DFT results

- Bi3ScO3F6 (R-3): r2SCAN (remark: without LO-TO splitting) top optical phonon 581 cm⁻¹
- Ce2TeI2, freestanding sheet, 2L, parallel, top-layer I over bottom-layer Te: LDA (VWN) density of states within about 0.2 eV of the Fermi level 3.394 states/eV per atom, spin polarisation near the Fermi level 83.06 %, largest spin moment on one atom 1.009 μB
- GaBNP (P3m1), biaxial ε_∥ = +3%, (0001) plane: revPBE calculated smallest direct gap 0.410 eV
- ZrPd2Zn (Fm-3m): r2SCAN energy of formation -0.7 eV per atom
- beta1-NiZn (P4/mmm): PBEsol lowest optical phonon at the zone centre (negative if imaginary) 224.6 cm⁻¹, resistivity from phonons at 300 K (in the basal plane) 4.908 μΩ cm, resistivity from phonons at 300 K (along c) 2.485 μΩ cm, electron-phonon coupling constant λ 0.122, electrons' mean free path at 300 K 27.50 nm
- Ba3MnRu2O9 (P-3m1): r2SCAN+U largest atomic moment 4.10 μB, magnetisation 0.00 T
- Hg2O (P-3m1): r2SCAN+rVV10 volume 17 Å³ per atom
- K5Th2F13 (Cmc21): an optimally tuned hybrid (PBE-based) tuned share of exact exchange at short range 48.0 %, spread of the Wannier function that it's tuned on 0.70 Å²